DFT results

With r²SCAN+rVV10, we obtain for SiN0.205 glass (2.444 g/cc) (remark: a learned potential made the glass) a Young's modulus of 129.432 GPa, a mean coordination of 3.814, a mean bond length of 2.203 Å, a formation energy of -0.051 eV/atom and a pressure of -0.647 GPa. Calculations on amorphous Si78N10C7H5 at 2.348 g/cm³ with r²SCAN+rVV10 (remark: a learned potential made the glass) yield a Young's modulus of 128.838 GPa, a mean bond length of 2.209 Å, a formation energy of 0.059 eV/atom and a pressure of -2.042 GPa. Calculations on GaAlGeSiAs2 in P6_3mc with r²SCAN+rVV10 yield a Young's modulus of 126 GPa. With r²SCAN+rVV10, we obtain for SiN0.724 glass (2.911 g/cc) (remark: a learned potential made the glass) a Young's modulus of 212.082 GPa, a mean coordination of 3.617, a mean bond length of 1.928 Å, a formation energy of -0.639 eV/atom and a pressure of 1.401 GPa. With r²SCAN+rVV10, we obtain for Si0.538C0.462:H glass (35 at.% H, 2.378 g/cc) (remark: a learned potential made the glass) a Young's modulus of 171 GPa, a mean bond length of 1.897 Å, a formation energy of 0.0498 eV/atom and a pressure of 1.6 GPa. With r²SCAN+rVV10, we obtain for Si0.146C0.854:H glass (11 at.% H, 2.265 g/cc) (remark: a learned potential made the glass) a Young's modulus of 214.073 GPa, a mean coordination of 3.343, a mean bond length of 1.613 Å, a formation energy of 0.450 eV/atom and a pressure of -0.956 GPa. With r²SCAN+rVV10, we obtain for C:H glass (20 at.% H, 2.310 g/cc) (remark: a learned potential made the glass) a Young's modulus of 290.684 GPa, a mean coordination of 3.353, a mean bond length of 1.476 Å, a formation energy of 0.397 eV/atom and a pressure of 7.277 GPa. With r²SCAN+rVV10, we obtain for Si:H glass (10 at.% H, 2.313 g/cc) (remark: a learned potential made the glass) a Young's modulus of 105.154 GPa, a mean coordination of 4.005, a mean bond length of 2.340 Å, a formation energy of 0.254 eV/atom and a pressure of 2.384 GPa.